First-principles data

Mo4Ga20Te (space group I4/m) was studied in r2SCAN, where its formation energy relative to the convex hull equals 26 meV atom⁻¹, its energy of cohesion equals 3.41 eV/atom, its total DOS at the Fermi energy equals 0.30 per eV per atom, its Sommerfeld parameter γ from the bare DOS at EF equals 17.5 mJ/(mol K²), its calculated density equals 7.13 g/cm^3 and its formation enthalpy with spin-orbit coupling equals -0.149 eV/atom. Within r2SCAN, CrV2Te4 (space group Cm) is found to have a formation energy relative to the convex hull of 2 meV atom⁻¹, an energy of cohesion of 3.69 eV/atom, a total DOS at the Fermi energy of 0.35 per eV per atom, a Sommerfeld parameter γ from the bare DOS at EF of 5.74 mJ/(mol K²), a calculated density of 6.35 g/cm^3 and a formation enthalpy with spin-orbit coupling of -0.550 eV/atom. V6HfP4 (space group P-6m2) was studied in r2SCAN, where its formation energy relative to the convex hull equals 59 meV atom⁻¹, its energy of cohesion equals 5.29 eV/atom, its total DOS at the Fermi energy equals 0.56 per eV per atom, its Sommerfeld parameter γ from the bare DOS at EF equals 14.4 mJ/(mol K²), its calculated density equals 6.79 g/cm^3 and its formation enthalpy with spin-orbit coupling equals -0.930 eV/atom. Y6Rh5Ag (space group Immm) was studied in r2SCAN, where its formation energy relative to the convex hull equals 13 meV atom⁻¹, its energy of cohesion equals 5.34 eV/atom, its total DOS at the Fermi energy equals 0.52 per eV per atom, its Sommerfeld parameter γ from the bare DOS at EF equals 14.8 mJ/(mol K²) and its calculated density equals 7.80 g/cm^3. Ca2MgGaN (space group P4/mmm) was studied in r2SCAN, where its formation energy relative to the convex hull equals 101 meV atom⁻¹, its energy of cohesion equals 3.34 eV/atom, its total DOS at the Fermi energy equals 0.56 per eV per atom, its Sommerfeld parameter γ from the bare DOS at EF equals 6.55 mJ/(mol K²) and its calculated density equals 3.08 g/cm^3. Within PBEsol+DMFT, CuAuPd6 (space group P4/mmm) is found to have a γel of 24.480 mJ/(mol K²). Within PET-OMAD-S (machine-learned potential), ordered Al2CS0.5Se0.5 (space group I-4) is found to have a softest optical mode frequency at q = 0 (negative if unstable) of 157.2 cm⁻¹, an average linear thermal expansion coefficient at 300 K of 4.813 ×10⁻⁶ K⁻¹, a macroscopic Grüneisen parameter at 300 K of 0.792, a constant-pressure heat capacity at 300 K of 75.76 J/(mol K) and an entropy at 298.15 K of 72.80 J/(mol K). Within r2SCAN, MnRh3Ge2 (space group P63/mmc) is found to have a formation energy relative to the convex hull of 84 meV atom⁻¹, an energy of cohesion of 5.04 eV/atom, a total DOS at the Fermi energy of 0.42 per eV per atom, a Sommerfeld parameter γ from the bare DOS at EF of 5.88 mJ/(mol K²) and a calculated density of 9.69 g/cm^3. Zn10AgY (space group Pmmm) was studied in r2SCAN, where its formation energy relative to the convex hull equals 92 meV atom⁻¹, its energy of cohesion equals 1.95 eV/atom, its total DOS at the Fermi energy equals 0.28 per eV per atom, its Sommerfeld parameter γ from the bare DOS at EF equals 8.0 mJ/(mol K²) and its calculated density equals 7.28 g/cm^3. PtRh3 (space group Pm-3m) was studied in PBEsol+DMFT, where its γel equals 16.480 mJ/(mol K²). Within r²SCAN+rVV10, Ag3SbTe4 (space group Pmn2_1) is found to have a heat capacity at constant volume (50 K) of 112.8 J/(mol K), a heat capacity at constant volume (100 K) of 165.6 J/(mol K), a heat capacity at constant volume (200 K) of 189.6 J/(mol K), a heat capacity at constant volume (298 K) of 195.2 J/(mol K), a heat capacity at constant volume (600 K) of 198.4 J/(mol K) and a heat capacity at constant volume (1000 K) of 199.2 J/(mol K). Within r2SCAN, NbTaZr (space group I4mm) is found to have a formation energy relative to the convex hull of 86 meV atom⁻¹, an energy of cohesion of 6.61 eV/atom, a total DOS at the Fermi energy of 1.25 per eV per atom, a Sommerfeld parameter γ from the bare DOS at EF of 8.85 mJ/(mol K²), a calculated density of 10.24 g/cm^3 and a formation enthalpy with spin-orbit coupling of 0.081 eV/atom. a-Si2B3 (mass density 2.282 g cm⁻³) was studied in r²SCAN+rVV10 (remark: a learned potential made the glass), where its vibrational entropy at 300 K equals 1.58 k_B per atom and its zero-point energy equals 91.1 meV atom⁻¹. Within r2SCAN, CePa8 (space group I4/mmm) is found to have a formation energy relative to the convex hull of 43 meV atom⁻¹, an energy of cohesion of 6.07 eV/atom, a total DOS at the Fermi energy of 1.68 per eV per atom, a Sommerfeld parameter γ from the bare DOS at EF of 35.64 mJ/(mol K²), a calculated density of 14.53 g/cm^3 and a formation enthalpy with spin-orbit coupling of 0.044 eV/atom. Cu2NiSr (space group R-3m) was studied in PBEsol+DMFT, where its γel equals 5.636 mJ/(mol K²). Within r²SCAN+rVV10, TiLaTe3 (space group C2/m) is found to have a formation energy relative to the convex hull of 46 meV atom⁻¹, an energy of cohesion of 4.66 eV/atom, a total DOS at the Fermi energy of 0.23 per eV per atom, a Sommerfeld parameter γ from the bare DOS at EF of 2.65 mJ/(mol K²), a calculated density of 6.31 g/cm^3 and a formation enthalpy with spin-orbit coupling of -1.325 eV/atom. InNiCoSc (space group F-43m) was studied in r2SCAN, where its formation energy relative to the convex hull equals 23 meV atom⁻¹, its energy of cohesion equals 4.32 eV/atom, its total DOS at the Fermi energy equals 0.36 per eV per atom, its Sommerfeld parameter γ from the bare DOS at EF equals 3.44 mJ/(mol K²) and its calculated density equals 7.55 g/cm^3. NiRu3La2 (space group R-3m) was studied in PBEsol+DMFT, where its γel equals 10.644 mJ/(mol K²). cubic Cr3B7O13Br boracite was studied in r²SCAN+U, where its heat capacity at constant volume (50 K) equals 36 J/(mol K), its heat capacity at constant volume (100 K) equals 101 J/(mol K), its heat capacity at constant volume (200 K) equals 226 J/(mol K), its heat capacity at constant volume (298 K) equals 324 J/(mol K), its heat capacity at constant volume (600 K) equals 487 J/(mol K) and its heat capacity at constant volume (1000 K) equals 552 J/(mol K). Within r2SCAN, IrNiVNb (space group Pmmm) is found to have a formation energy relative to the convex hull of 98 meV atom⁻¹, an energy of cohesion of 6.11 eV/atom, a total DOS at the Fermi energy of 0.68 per eV per atom, a Sommerfeld parameter γ from the bare DOS at EF of 6.40 mJ/(mol K²), a calculated density of 11.8 g/cm^3 and a formation enthalpy with spin-orbit coupling of -0.391 eV/atom. RuNi6W2 (space group C2/m) was studied in r2SCAN, where its formation energy relative to the convex hull equals 80 meV atom⁻¹, its energy of cohesion equals 5.56 eV/atom, its total DOS at the Fermi energy equals 0.75 per eV per atom, its Sommerfeld parameter γ from the bare DOS at EF equals 15.84 mJ/(mol K²), its calculated density equals 12.66 g/cm^3 and its formation enthalpy with spin-orbit coupling equals 0.021 eV/atom. Within r²SCAN+rVV10, harmonic, at constant volume, BeHgTe2 (space group I-42d) is found to have an isochoric heat capacity at 298 K from r2SCAN harmonic lattice dynamics of 90.8 J/(mol K). Y2Au4Zn3In (space group P-4m2) was studied in r2SCAN, where its formation energy relative to the convex hull equals 73 meV atom⁻¹, its energy of cohesion equals 3.43 eV/atom, its total DOS at the Fermi energy equals 0.47 per eV per atom, its Sommerfeld parameter γ from the bare DOS at EF equals 11.1 mJ/(mol K²), its calculated density equals 10.57 g/cm^3 and its formation enthalpy with spin-orbit coupling equals -0.582 eV/atom. HfRu2Ge (space group Fm-3m) was studied in PBEsol, where its softest optical mode frequency at q = 0 (negative if unstable) equals 175.4 cm⁻¹, its average linear thermal expansion coefficient at 300 K equals 7.279 ×10⁻⁶ K⁻¹, its macroscopic Grüneisen parameter at 300 K equals 1.966, its constant-pressure heat capacity at 300 K equals 95.20 J/(mol K) and its entropy at 298.15 K equals 124.60 J/(mol K).